Calculated properties

## Co3Sn7 (Im-3m)
DFT (r2SCAN) results
permittivity at 633 nm (ε1): 7.6
permittivity at 633 nm (ε2): 33

## ZrPt5Ga (P4/mmm, No. 123)
DFT (r2SCAN) results
permittivity at 633 nm (ε1): 26
permittivity at 633 nm (ε2): 37

## NbMn4Al (F-43m, No. 216)
DFT (r2SCAN) results
permittivity at 633 nm (ε1): -4.1
permittivity at 633 nm (ε2): 33

## Pd3RhTe6 (R3)
DFT (r2SCAN) results
permittivity at 633 nm (ε1): -2.0
permittivity at 633 nm (ε2): 20

## Fe8Si (I4/mmm, No. 139)
DFT (r2SCAN) results
permittivity at 633 nm (ε1): -4.3
permittivity at 633 nm (ε2): 20

## SrTaIr2Al (I-4m2)
DFT (r2SCAN) results
permittivity at 633 nm (ε1): 9.0
permittivity at 633 nm (ε2): 17

## HfPdAs (I4/mmm, No. 139)
DFT (r2SCAN) results
permittivity at 633 nm (ε1): 6.8
permittivity at 633 nm (ε2): 17

## Sr2AgSn3 (Pmm2, No. 25)
DFT (r2SCAN) results
permittivity at 633 nm (ε1): 6.0
permittivity at 633 nm (ε2): 20

## SrTaTeO6 (P-31c, No. 163)
DFT (r2SCAN) results
permittivity at 633 nm (ε1): 5.6
permittivity at 633 nm (ε2): 0.03

## ZnInGa (C2/m, No. 12)
DFT (r2SCAN) results
permittivity at 633 nm (ε1): -40
permittivity at 633 nm (ε2): 32

## Pt6ZnGa (P4/mmm, No. 123)
DFT (r2SCAN) results
permittivity at 633 nm (ε1): 7.2
permittivity at 633 nm (ε2): 31

## Ca2Ir4GaGe3 (P-4m2)
DFT (r2SCAN) results
permittivity at 633 nm (ε1): -1.8
permittivity at 633 nm (ε2): 18

## Ca3Rh7Ga2 (R-3m, No. 166)
DFT (r2SCAN) results
permittivity at 633 nm (ε1): -13
permittivity at 633 nm (ε2): 21

## La3Cu2Zn (P4/mmm, No. 123)
DFT (r2SCAN) results
permittivity at 633 nm (ε1): -2.9
permittivity at 633 nm (ε2): 18

## pentacopper silicide (Cu5Si) (Amm2, No. 38)
DFT (r2SCAN) results
permittivity at 633 nm (ε1): -14
permittivity at 633 nm (ε2): 18

## Pt8Cu2Sb (C2/m)
DFT (r2SCAN) results
permittivity at 633 nm (ε1): -11
permittivity at 633 nm (ε2): 26

## SmTiGe (I4/mmm, No. 139)
DFT (r2SCAN) results
permittivity at 633 nm (ε1): 5.3
permittivity at 633 nm (ε2): 18